Simulation summary

r²SCAN gives the Te 3d level in Zr3Te in I-4, #82 (reference: NiTe2, in space group 164) a binding energy relative to the Fermi level of 573.73 eV, a BE shift of 1.11 eV, an initial-state core-level shift of 0.50 eV and a final-state contribution to the core-level shift of 0.61 eV.
MACE-MPA-0 (machine-learned potential) gives nickel thiogallate in I-4, #82 an arithmetic mean of the Voigt and Reuss shear moduli of 17.49 GPa, a modulus of elasticity (Hill average) of 45.40 GPa, an elastic modulus C11 of 45.21 GPa, an elastic modulus C12 of 30.83 GPa, an elastic modulus C13 of 31.79 GPa and an elastic modulus C33 of 62.47 GPa.
HSE06 predicts that ScInN2 in P4/nmm, #129 (-0.75% equibiaxial strain in (001)) has a theoretical smallest valence-to-conduction band gap at the same k-point of 1.701 eV.
r2SCAN+rVV10 with HSE06 band edges predicts that cubic RbH (110) covered by cubic Y2Ti2O7 (110) has a valence band offset ΔE_v (positive if lower in the substrate) of -2.87 eV and a conduction band offset ΔE_c (positive if lower in the substrate) of -2.27 eV.